Computed values

formula & space group & theory & result \\
\hline
TiCuGa2 & C2/m, no. 12 & PET-OMat-S (machine-learned potential) & conventional cell volume 117.2 Å³; number of formula units Z 2 \\
Cd2MnTe3 & P3m1, no. 156 & r2SCAN+rVV10 & volume of the unit cell 200.2 Å³; number of formula units Z 1; volume per atom 33.37 Å³ \\
ilmenite-type magnesium metagermanate & - & PBE & unit cell volume (hexagonal axes) 302.2 Å³; number of atoms in the cell 30 \\
ScCuSSe & C2/m, no. 12 & PBEsol & unit cell volume (Z = 4) 301.3 Å³; volume per atom 18.83 Å³ \\